{"compound": "CaTeS₂Br", "space_group": "P2₁/m", "method": "DFT-HSE06", "theoretical SOC-corrected band gap [eV]": 0.00}
{"compound": "AgInSe1.5S0.5", "space_group": "I-42d", "system": "random alloy", "method": "DFT-HSE06", "theoretical SOC-corrected band gap [eV]": 1.03, "theoretical E_g bowing factor [eV]": 0.02}
{"compound": "BaSrCu₃CmO₇", "space_group": "Pmm2", "method": "DFT-r2SCAN", "theoretical SOC-corrected band gap [eV]": 0.00}
{"compound": "La₂Rh₃PtP₄", "space_group": "P4̄m2", "method": "DFT-r2SCAN", "theoretical SOC-corrected band gap [eV]": 0.00}
{"compound": "Ti₁₂Sn₃Bi", "space_group": "Pmmm", "method": "DFT-r2SCAN", "theoretical SOC-corrected band gap [eV]": 0.00}
{"compound": "ThPdIn", "space_group": "P6̄2m", "method": "DFT-r2SCAN", "theoretical SOC-corrected band gap [eV]": 0.00}
{"compound": "TiTaB", "space_group": "Cmcm", "method": "DFT-r2SCAN", "theoretical SOC-corrected band gap [eV]": 0.00}
{"compound": "Ag₅Au₆Zn", "space_group": "C2/m", "method": "DFT-r2SCAN", "theoretical SOC-corrected band gap [eV]": 0.00}
{"compound": "Ta₂Pt", "space_group": "Fmmm", "method": "DFT-r2SCAN", "theoretical SOC-corrected band gap [eV]": 0.00}
{"compound": "In₁₂Ga₁₁Ge₂P₂₃", "space_group": "Pm", "method": "r²SCANh", "theoretical SOC-corrected band gap [eV]": 0.62, "crystallographic density D_x [g cm⁻³]": 4.53, "E_hull (compound itself excluded from the hull) [meV per atom]": 61}
{"compound": "FePdPt", "space_group": "C2/c", "method": "DFT-r2SCAN", "theoretical SOC-corrected band gap [eV]": 0.00}
{"compound": "Rb₄CdNp₃O₁₂", "space_group": "Im3̄m", "method": "DFT-r2SCAN", "theoretical SOC-corrected band gap [eV]": 1.19}
{"compound": "WCr₃B₂", "space_group": "Fmm2", "method": "DFT-r2SCAN", "theoretical SOC-corrected band gap [eV]": 0.00}
{"compound": "Mg3Rh2Au", "space_group": "P4/mmm", "method": "DFT-r2SCAN", "theoretical SOC-corrected band gap [eV]": 0.00}
{"compound": "Ti₄IrPd", "space_group": "P4/mmm", "method": "DFT-r2SCAN", "theoretical SOC-corrected band gap [eV]": 0.00}
{"compound": "Ca5PtAg4", "space_group": "P4/mmm", "method": "DFT-r2SCAN", "theoretical SOC-corrected band gap [eV]": 0.00}
{"compound": "Tl₄HoEr₃S₈", "space_group": "R3̄m", "method": "DFT-HSE06", "remark": "4f levels left out", "theoretical SOC-corrected band gap [eV]": 1.79}
{"compound": "La₃GeI₃", "space_group": "I4₁32", "method": "DFT-HSE06", "theoretical SOC-corrected band gap [eV]": 0.00}
{"compound": "Pd3AuAl2", "space_group": "P21/m", "method": "DFT-r2SCAN", "theoretical SOC-corrected band gap [eV]": 0.00}
{"compound": "Pt2FeGe", "space_group": "Fmmm", "method": "DFT-r2SCAN", "theoretical SOC-corrected band gap [eV]": 0.00}
{"compound": "Ba₂Pd₆Bi", "space_group": "C2/m", "method": "DFT-r2SCAN", "theoretical SOC-corrected band gap [eV]": 0.00}
{"compound": "ZrCoRuSn", "space_group": "F4̄3m", "method": "DFT-r2SCAN", "theoretical SOC-corrected band gap [eV]": 0.00}
{"compound": "MgPd₄Sn₂", "space_group": "R3̄m", "method": "DFT-r2SCAN", "theoretical SOC-corrected band gap [eV]": 0.00}
{"compound": "Au₂Zn₈In", "space_group": "C2/m", "method": "DFT-r2SCAN", "theoretical SOC-corrected band gap [eV]": 0.00}
{"compound": "CaAu₂Ga", "space_group": "Pnma", "method": "DFT-r2SCAN", "theoretical SOC-corrected band gap [eV]": 0.00}
{"compound": "Ta₆VW₅", "space_group": "Immm", "method": "DFT-r2SCAN", "theoretical SOC-corrected band gap [eV]": 0.00}
{"compound": "Ba3P2", "space_group": "I-42d", "method": "DFT-HSE06", "theoretical SOC-corrected band gap [eV]": 0.64}
{"compound": "CuSbAsTe", "space_group": "R-3m", "method": "DFT-HSE06", "theoretical SOC-corrected band gap [eV]": 0.00}
{"compound": "La4SbP2Se", "space_group": "P2/m", "method": "r²SCAN+rVV10", "theoretical SOC-corrected band gap [eV]": 0.00}
{"compound": "Mg3AuN", "space_group": "Pm-3m", "method": "DFT-r2SCAN", "theoretical SOC-corrected band gap [eV]": 0.00}
{"compound": "NiAuAs4", "space_group": "P21/c", "method": "DFT-HSE06", "theoretical SOC-corrected band gap [eV]": 0.00}
{"compound": "TaRhTe₄", "space_group": "Pmn2₁", "method": "DFT-HSE06", "theoretical SOC-corrected band gap [eV]": 0.00}